Computed values

orthorhombic Cl8 Li5 Mn1 (space group Cmmm, #65) | r²SCAN+U | magnetic moment per atom: 0.00 μB per atom
monoclinic Ge3 Si3 Y2 (space group C2/m, #12), superlattice with a 2 + 2 repeat | DFT-r2SCAN | electronic DOS in a window of about ±0.4 eV centered on the Fermi energy: 0.315 states/eV per atom